Simulation summary

Crystal	Symmetry	Functional	Remark	Total spin moment [μB per formula unit]
CoNi₂Si	P4/mmm	DFT (r2SCAN)	-	0.00
VSn2Pt2Te10	P-3m1	TASK	another spin order may be lower	1.73